Simulation summary

When titanium nitride is calculated with BLYP, the volume of the unit cell (Z = 4) is 79.37 Å³.
When Ta2W3TiC6 (P4mm, #99) is calculated with PET-OMat-S (machine-learned potential), the volume of the unit cell is 128.5 Å³, the number of atoms in the cell is 12 and the volume per atom is 10.71 Å³.
When CsLiTa2O6 (Fm-3m, #225) is calculated with DFT (r2SCAN), the volume of the unit cell is 522.8 Å³ and the number of formula units Z is 4.
We ran PET-OMat-S (machine-learned potential) on CaAg (R-3m, #166) and found that its volume of the unit cell (hexagonal axes) is 154.5 Å³ and its number of atoms in the cell is 6.
When Ni4NbV3 (I4/mmm, #139) is calculated with r2SCAN+rVV10, the volume of the unit cell (Z = 2) is 193.9 Å³.
We ran DFT (r2SCAN) on Zr2Se (P6_3/mmc, #194) and found that its volume of the unit cell (Z = 2) is 131.6 Å³ and its volume per atom is 21.94 Å³.
We ran r2SCAN+rVV10 on BaCdAsI (R-3m, #166) and found that its volume of the unit cell (hexagonal axes) is 839.0 Å³ and its number of atoms in the cell is 24.
We ran GFN1-xTB (tight binding) on InGa2Al2As5 (I-4m2, #119) and found that its volume of the unit cell is 467.9 Å³, its number of formula units Z is 2 and its volume per atom is 23.40 Å³.